Computed values

CaSbO2Cl (P2_1/m), (001) biaxial strain, ε = +1% by HSE06 → computed E_gap 4.4 eV
Ca3PBrCl2 (P4/mmm) by HSE06 → computed E_gap 2.7 eV
lithium calcium silicide (Li2CaSi) (Fm-3m) by r2SCAN → computed E_gap 0.1 eV
copper manganese gallium selenide (Cu2MnGaSe4) (I-42m) by HSE06 → computed E_gap 0.0 eV
TaCrSrBaO6 (F-43m) by HSE12 (remark: not the ground state) → computed E_gap 4.5 eV
bismuth beryllium ruthenium oxide (BiBeRuO5) (P-1) by HSE06 → computed E_gap 0.8 eV
In2SbP (I-42d) by HSE06 → computed E_gap 0.8 eV
Ir3Fe3Cu2 (Cmmm), -3.6% biaxial strain in the (001) plane by HSE06 → computed E_gap 0.0 eV
potassium scandium plutonium oxide (K2ScPuO6) (Fm-3m) by r2SCAN+U → computed E_gap 2.0 eV
Fr2CuMnCl6 (I4/mmm) by HSE06 → computed E_gap 1.8 eV
CdTi4C2P (P-6m2), lattice parameters set to Ti4InC2P values by HSE06 → computed E_gap 0.0 eV
Y2O2.812Se0.188 (Ia-3), random solid solution by HSE06 → computed E_gap 4.2 eV